With GGA-PBEsol, we obtain for ScInN<sub>2</sub> (Cm) a cell volume V of 285.9 Å³ and a number of formula units Z of 6.
With PET-OMat-S (machine-learned potential), we obtain for Sr<sub>2</sub>TiFeO<sub>6</sub> (Fm-3m) a cell volume V (Z = 4) of 486.1 Å³ and a volume per atom of 12.15 Å³.